First-principles data

Within DFT (r2SCAN), Mg5Ni6Ga (space group Immm) is found to have a conventional cell volume of 320.6 Å³, a number of formula units Z of 2 and a volume per atom of 13.36 Å³.
Within DFT (PBE), ZnTe (space group F-43m) is found to have a conventional cell volume (8 atoms) of 236.4 Å³.
Within DFT (PBEsol), HfSnW₂N₄O₄ (space group Cm) is found to have a conventional cell volume (Z = 2) of 329.7 Å³ and a volume per atom of 13.74 Å³.
Within DFT (r2SCAN), RbTlCu2I4 (space group I222) is found to have a conventional cell volume of 626.1 Å³, a number of atoms in the cell of 16 and a volume per atom of 39.13 Å³.
Zr₆RuInSi (space group P-6) was studied in DFT (r2SCAN), where its conventional cell volume (9 atoms) equals 187.8 Å³.
Within PET-OMat-S (machine-learned potential), Fe₁₃Co₂ (space group C2/m) is found to have a conventional cell volume of 344.8 Å³ and a number of formula units Z of 2.
PtPdCo₂ (space group Pmmm) was studied in DFT (PBE), where its conventional cell volume equals 53.62 Å³, its number of atoms in the cell equals 4 and its volume per atom equals 13.41 Å³.
MoSiO₅ (space group P2₁) was studied in r2SCAN+rVV10, where its conventional cell volume equals 725.8 Å³ and its number of formula units Z equals 8.
Within DFT (PBEsol), CaCu₂SeS (space group C2/m) is found to have a conventional cell volume (20 atoms) of 353.4 Å³.
Within DFT (r2SCAN), TiPd2 (space group Immm) is found to have a conventional cell volume (6 atoms) of 91.39 Å³ and a volume per atom of 15.23 Å³.
Within DFT (r2SCAN), Mg₃ZnGe₂Si₂N₈ (space group P1) is found to have a conventional cell volume of 176.9 Å³, a number of formula units Z of 1 and a volume per atom of 11.05 Å³.
ScMg₃AlO₆ (space group R3m) was studied in rigid-ion Morse (force field), where its conventional cell volume (hexagonal axes) equals 370.4 Å³ and its number of formula units Z equals 3.
Within r2SCAN+rVV10, Sr₂BeN₂ (space group I4/mmm) is found to have a conventional cell volume (Z = 2) of 170.5 Å³.
3R-zinc indium sulfide was studied in r2SCAN+D3(BJ)-ATM, where its conventional cell volume (hexagonal axes, Z = 3) equals 478.7 Å³.
Within r2SCAN+rVV10, AlBNAs (space group P-6m2) is found to have a conventional cell volume of 63.12 Å³ and a number of formula units Z of 1.
BaInTeF (space group P4/nmm) was studied in r2SCAN+rVV10, where its conventional cell volume (Z = 2) equals 231.1 Å³.
Within DFT (PBEsol), BaHfAu2Ga2 (space group P-6m2) is found to have a conventional cell volume (6 atoms) of 133.5 Å³.
BaSr₃O₄ (space group Pm-3m) was studied in hybrid DFT (HSE06), where its conventional cell volume equals 145.8 Å³ and its number of formula units Z equals 1.
Zr₃B₄C (space group R-3m) was studied in DFT (PBEsol), where its conventional cell volume (hexagonal axes, Z = 3) equals 258.0 Å³.
Within DFT (r2SCAN), Y2AuIn3 (space group Pmm2) is found to have a conventional cell volume of 145.2 Å³ and a number of atoms in the cell of 6.
Within r2SCAN+D3(BJ), CaAgSeI (space group R-3m) is found to have a conventional cell volume (hexagonal axes) of 694.6 Å³ and a number of atoms in the cell of 24.
NiPd₅In₂Sn₄ (space group Immm) was studied in DFT (r2SCAN), where its conventional cell volume (24 atoms) equals 476.8 Å³.
Within DFT (r2SCAN), CaCuSi₂ (space group P2₁/m) is found to have a conventional cell volume (8 atoms) of 140.4 Å³.
Heusler Co2TiSn (space group Fm-3m) was studied in DFT (PBEsol), where its conventional cell volume equals 216.6 Å³ and its number of formula units Z equals 4.